Computed values

Crystal  Symmetry  Method  Volume of the unit cell [Å³]  Number of formula units Z
ReMoSe$_{4}$  P-6m2  optB88-vdW  127.6  1